{"compound": "Nb1 Sb1 Zr1", "space_group": "I4/mmm", "method": "DFT-r2SCAN", "formation energy [eV per atom]": -0.63}
{"compound": "Mg1 Ni3 Si2", "space_group": "P6/mmm", "method": "DFT-r2SCAN", "formation energy [eV per atom]": -0.47}
{"compound": "dibarium ferrite", "space_group": "P4/mmm", "method": "r²SCAN+U", "formation energy [eV per atom]": -2.32}
{"compound": "TlAgTe2", "space_group": "P4/nmm", "experimental value": "TlAgTe2 (phase not stated): formation enthalpy = -62.1 kJ/mol (298 K, EMF)", "method": "r²SCAN+rVV10", "formation energy [eV per atom]": -0.19}
{"compound": "B2 Ru2 Y1", "space_group": "Fddd", "method": "DFT-r2SCAN", "formation energy [eV per atom]": -0.62}
{"compound": "Ca1 O4 Si1 Zn1", "space_group": "Cmcm", "method": "DFT-r2SCAN", "formation energy [eV per atom]": -2.75}
{"compound": "Bi1 Ca3 O6", "space_group": "R-3", "method": "DFT-r2SCAN", "formation energy [eV per atom]": -2.25}
{"compound": "MgZrRuRh", "space_group": "F-43m", "method": "DFT-r2SCAN", "formation energy [eV per atom]": -0.60}
{"compound": "Ba2 Pd3 Zn1", "space_group": "Pmm2", "method": "DFT-r2SCAN", "formation energy [eV per atom]": -0.54}
{"compound": "Bi1 Rb1 Te2", "space_group": "R-3m", "method": "r²SCAN+rVV10", "formation energy [eV per atom]": -0.73}
{"compound": "Ba4CrAs4", "space_group": "P42/nmc", "method": "r²SCAN+rVV10", "formation energy [eV per atom]": -1.11}
{"compound": "Co8 Fe1 Ir2", "space_group": "C2/m", "method": "DFT-r2SCAN", "formation energy [eV per atom]": 0.02}
{"compound": "Mg2NiRhAs2", "space_group": "Pmn21", "method": "DFT-r2SCAN", "formation energy [eV per atom]": -0.55}
{"compound": "HfV2Al4", "space_group": "I4/mmm", "method": "DFT (LDA)", "remark": "doubtful: it includes the strain energy of another functional's geometry", "formation energy [eV per atom]": -0.33}
{"compound": "H2 Ti3", "space_group": "Immm", "method": "DFT-r2SCAN", "formation energy [eV per atom]": -0.28}
{"compound": "Al3 As1 P2", "space_group": "Cm", "method": "MACE-MPA-0 (machine-learned potential)", "formation energy [eV per atom]": -0.58}